Simulation summary

DFT (r2SCAN) run on RbKFe4O7 (rubidium potassium iron oxide) (space group P63mc, hexagonal) finished: total spin moment per formula unit = 0.00 μB
DFT (r2SCAN) run on Sn3Ge5 (tin germanide) (space group I-42m, tetragonal) finished: total spin moment per formula unit = 0.00 μB
HSE12s run on Co2Pt2Ni3 (space group C2/m) finished: total spin moment per formula unit = 8.11 μB
r2SCAN+rVV10 run on Nb8C4Cl7 (space group P3m1, trigonal) finished: total spin moment per formula unit = 0.00 μB